Ca3Fe2O5I2 in I4/mmm by DFT-PBEsol (remark: doubtful) => cell volume V (24 atoms) 395.3 Å³
CoSiPt4 in Cmmm, no. 65 by DFT-PBEsol => unit cell volume 164.7 Å³, number of formula units Z 2
Na2CdSiSe4 in I-42m by WC => unit cell volume 443.8 Å³, number of atoms in the cell 16, volume per atom 27.74 Å³
CaNi2F8 in I422, no. 97 by PBE+U => cell volume 294.4 Å³, number of formula units Z 2, volume per atom 13.38 Å³
KAlZr2O6 in Amm2 by DFT-PBE => conventional cell volume (20 atoms) 372.6 Å³
TiGeO4 in I-4m2, no. 119 by hybrid DFT (HSE06) => unit-cell volume (Z = 2) 130.8 Å³
barium iodate in C2/c, no. 15 by DFT-PBE => unit-cell volume (Z = 4) 756.0 Å³, volume per atom 21.00 Å³
In4P2AsSb in P-4m2, no. 115 by PET-OMAD-S (machine-learned potential) => cell volume V 225.8 Å³, number of formula units Z 1
Sr2Pt3LiAs4 in P-4m2, no. 115 by DFT-PBEsol => unit cell volume (Z = 1) 196.1 Å³
KGaTe2 in Fdd2, no. 43 by r²SCAN+rVV10 => cell volume V 1135 Å³, number of atoms in the cell 32
LiRh2AgBi2 in P-3m1, no. 164 by DFT-PBE => conventional cell volume (Z = 1) 113.2 Å³, volume per atom 18.87 Å³
C3H6WN2O6 in P21/m, no. 11 by rVV10 => volume of the conventional unit cell (36 atoms) 378.1 Å³, volume per atom 10.50 Å³
BaSrHgSb2 in Cmc21, no. 36 by PBEsol+D3(BJ) => conventional cell volume 626.8 Å³, number of atoms in the cell 20, volume per atom 31.34 Å³
gamma-yttrium disilicate in P21/c, no. 14 by DFT (r2SCAN) => unit cell volume 283.8 Å³, number of formula units Z 2
K4CaSi2Se2S4 in C2 by hybrid DFT (HSE06) => unit cell volume 705.6 Å³, number of formula units Z 2
AlPSSe3 in P1, no. 1 by DFT-PBEsol => unit cell volume 147.6 Å³, number of atoms in the cell 6